Computed values

Within LAK, CrB-type ZrPt is found to have a unit cell volume of 158.3 Å³ and a number of formula units Z of 4.
Within r2SCAN meta-GGA, Ca2SnBi (P4/mmm) is found to have a cell volume V of 117.4 Å³ and a number of atoms in the cell of 4.
InNaO (P4/mmm) was studied in DFT (PBEsol), where its cell volume (3 atoms) equals 49.84 Å³.
Within DFT (PBEsol), ordered Mo0.5W2.5Ir2Ni (Cm) is found to have a volume of the unit cell of 342.2 Å³ and a number of atoms in the cell of 24.
Ca2MoCu (Pmc21) was studied in r2SCAN meta-GGA, where its volume of the unit cell (80 atoms) equals 2194 Å³.
NaSH (sodium hydrogen sulfide) (P4/nmm) was studied in r²SCAN+rVV10, where its unit cell volume (6 atoms) equals 110.8 Å³.
Ba2SnPbRh2Ge4 (Amm2) was studied in WC, where its volume of the conventional unit cell (20 atoms) equals 463.3 Å³.
BaHgSnTe4 (I-4) was studied in r²SCAN+rVV10, where its cell volume (Z = 2) equals 530.9 Å³.
Ti2CuH2 (I4/mmm) was studied in r²SCAN+rVV10, where its unit cell volume (Z = 2) equals 99.00 Å³.
MgCa2F6 (P-31m) was studied in PET-OMat-S (machine-learned potential), where its cell volume V equals 126.1 Å³ and its number of formula units Z equals 1.
Within WC, SnReS4 (Pmma) (remark: doubtful: the cells may differ in a second way, such as a distortion that only some of them made, so their differences needn't come from the stated change) is found to have a unit cell volume (Z = 2) of 237.3 Å³ and a volume per atom of 19.77 Å³.
Na2ZnSe2 (Ibam) was studied in r²SCAN+rVV10, where its volume of the unit cell equals 462.4 Å³, its number of formula units Z equals 4 and its volume per atom equals 23.12 Å³.
Sn3SiO8 (R-3) was studied in MACE-MPA-0 (machine-learned potential), where its conventional cell volume (hexagonal axes) equals 373.1 Å³, its number of formula units Z equals 3 and its volume per atom equals 10.36 Å³.
CdHgZn2Te4 (R3m) was studied in Stillinger-Weber (force field), where its unit cell volume (hexagonal axes) equals 742.9 Å³ and its number of formula units Z equals 3.
MgAuAl4 (C2/m) was studied in HISS+SOC, where its unit cell volume equals 202.3 Å³ and its number of formula units Z equals 2.
I8BrCl3 (P1) was studied in HSE06+D3(BJ), where its unit cell volume equals 443.1 Å³ and its number of atoms in the cell equals 12.